Calculated properties

At the HSE06 hybrid DFT level, interstitial Fe in β-Ga2O3 in C2/m (remark: further charges may be stable) shows a relaxation energy (electron capture at charge +3) of 1.19 eV, a mean phonon energy (electron capture at charge +3) of 72 meV, a lower bound on the Huang Rhys factor (electron capture at charge +3) of 16.6 and an emission width at 300 K (electron capture at charge +3) of 0.73 eV.
According to r2SCAN+rVV10, the cubic LiBr(100)/tetragonal Ga2AsP(001) [zincblende (100)] interface has a work of separation of 0.562 J/m², a shortest distance across of 2.63 Å and an interface dipole of -0.520 eV.
According to r2SCAN meta-GGA, Rh2ZnSe4 in Fd-3m has an elastic constant (C11) of 139 GPa, an elastic constant (C12) of 73.0 GPa and an elastic constant (C44) of 44.0 GPa.
According to WC, HfHgCu4 in F-43m has a lowest optical phonon at the zone centre (negative if imaginary) of 115.4 cm⁻¹.
At the r2SCAN meta-GGA level, the (010) facet of PtNbB in Cmcm (top layer Pt, then Nb) shows an outer atoms move out from slab middle (Pt) of 0.00 Å.
According to r2SCAN meta-GGA, KBaPb4 in F-43m has a states at Fermi level with spin-orbit coupling of 0.59 per eV per atom.
According to r2SCANh, CuGeAsS in R3m has a computed least direct gap of 0.30 eV, a density of 5.05 g/cm³ and an energy above competing phases of -30 meV/atom.
According to r2SCAN meta-GGA, Sn2Nb3ScC2 in P3m1 has a formation energy of -0.58 eV per atom.
According to r2SCAN meta-GGA, AuPdZrSc in Pmm2 has a quadrupole coupling size (Zr) of 4.68 MHz and a highest NQR line (Zr) of 1.29 MHz.
According to HSE06+SOC, conduction electrons in marcasite ruthenium diphosphide has a Seebeck coefficient at 300 K (doping 1e+18 per cm³) of -504 μV/K, a Seebeck coefficient at 300 K (doping 1e+19 per cm³) of -308 μV/K, a Seebeck coefficient at 300 K (doping 1e+20 per cm³) of -133 μV/K and a Seebeck coefficient at 300 K (doping 1e+21 per cm³) of -34 μV/K.
At the r2SCAN+rVV10 shifted to the HSE06 gap level, Np2YRb3S6 in C2/m shows a refractive index at 589 nm (perpendicular to the ab plane) of 2.20, a refractive index at 589 nm (along a) of 2.80 and a refractive index at 589 nm (along b) of 2.81.
According to anisotropic Eliashberg theory in PBEsol, Mo2PrSi2C in P4/mmm has a superconducting temperature by anisotropic Eliashberg theory of 6.2 K.